Calculated properties

Within r2SCAN, Mg$_{3}$Pd$_{6}$Cu (space group P2$_{1}$/m) is found to have a cell volume V (20 atoms) of 299.6 Å³.

CuHgBe$_{2}$InTe$_{5}$ (space group C2) was studied in HSE06, where its cell volume V (Z = 4) equals 1112 Å³.

Sr3Pd2Ga3 (space group Cmcm) was studied in r2SCAN, where its volume of the unit cell (Z = 4) equals 802.9 Å³ and its volume per atom equals 25.09 Å³.

Within PBEsol, PdPtSb$_{2}$ (space group P$\bar{3}$m1) is found to have a volume of the conventional unit cell (4 atoms) of 81.61 Å³ and a volume per atom of 20.40 Å³.

Within optB88-vdW, half-Heusler ZrNiSn is found to have a volume of the unit cell of 231.5 Å³, a number of atoms in the cell of 12 and a volume per atom of 19.29 Å³.

Within r²SCAN+U, Pb$_{2}$MnO$_{6}$ (space group P312) is found to have a cell volume (Z = 1) of 110.1 Å³ and a volume per atom of 12.23 Å³.

Re$_{8}$Te$_{8}$Se$_{8}$AtCl$_{31}$ (space group P1) was studied in HSE06+D3, where its unit cell volume equals 1503 Å³ and its number of formula units Z equals 1.

Within PBEsol, Ba$_{4}$SeS$_{2}$Te (space group Pmmm) is found to have a unit cell volume of 282.0 Å³ and a number of formula units Z of 1.

HfGeSi$_{2}$O$_{8}$ (space group I$\bar{4}$m2) was studied in SevenNet-l3i5 (machine-learned potential), where its conventional cell volume (24 atoms) equals 249.4 Å³ and its volume per atom equals 10.39 Å³.

Within r2SCAN, AgAsO$_{3}$ (space group C2/m) is found to have a cell volume V (Z = 4) of 253.6 Å³.

Ga2AlB3N6 (space group P3m1) was studied in PBE+D3(BJ), where its cell volume V (12 atoms) equals 119.7 Å³.

Within r²SCAN+rVV10, GeH$_{4}$ (space group C2/c) is found to have a unit-cell volume (Z = 4) of 242.6 Å³.